{"formula": "NaU₃O₅S₃", "sg": "P-62m, no. 189", "xc": "DFT-r2SCAN", "ab-plane hole mass [m₀]": 7.7}
{"formula": "Cs₂TlSn₂Br₇", "sg": "I4/mmm, no. 139", "case": "119Sn nuclear gamma resonance (NGR) spectrum", "xc": "r2SCAN+rVV10", "δ(Sn) relative to CaSnO₃ or SnO₂ [mm/s]": 4.06, "Sn quadrupole splitting [mm/s]": 0.05, "electric field gradient Vzz at Sn [×10²¹ V/m²]": -0.60, "asymmetry parameter of the electric field gradient at Sn": 0.00}
{"formula": "alpha-SnSe", "sg": "Pnma", "xc": "PBE+D3", "isotropic shear modulus [GPa]": 22.2, "polycrystalline elastic modulus E [GPa]": 55.0, "polycrystalline Poisson's ratio ν": 0.237, "C11 [GPa]": 72.2, "C12 [GPa]": 12.6, "C13 [GPa]": 16.2, "expt.": "shear modulus = 9.7 GPa (ultrasonic pulse echo), Young's modulus = 26.4 GPa (ultrasonic pulse echo), Poisson's ratio = 0.37 (ultrasonic pulse echo)"}
{"formula": "Ge7F16", "sg": "Cc", "xc": "r2SCAN + spin-orbit coupling", "spin-splitting energy ΔE (VB) [meV]": 0.00, "spin splitting of the conduction band [meV]": 6}
{"formula": "alphaII-VO(PO₄)", "xc": "r2SCAN + spin-orbit coupling", "σaa/τ at zero doping and T = 900 K [×10¹⁸ per Ω m s]": 0.00016, "intrinsic σ/τ along c at 900 K [×10¹⁸ per Ω m s]": 3.8e-05}
{"formula": "CsBiSe₂", "sg": "R-3m, no. 166", "xc": "r2SCAN+rVV10", "effective mass of conduction electrons within the a–b plane [m₀]": 0.16, "me*[001] [m₀]": 1.2}
{"formula": "TiTaWMo", "sg": "F-43m, no. 216", "case": "neutral Ti-on-W antisite, 32-atom host supercell, chemical potentials taken from the elemental phases", "xc": "DFT-PBEsol", "defect formation enthalpy ΔHf [eV]": 0.11}
{"formula": "Au₂(Se₂O₅)(SeO₃)₂", "sg": "C2/c, no. 15", "case": "Au vacancy, direct coordinates 0.25 0.25 0, Wyckoff symbol 4c", "xc": "r2SCAN with HSE06 band edges", "remark": "further charges may be stable", "(2−/3−) CTL above the VBM [eV]": 2.34, "(2−/3−) CTL below the CBM [eV]": 0.64}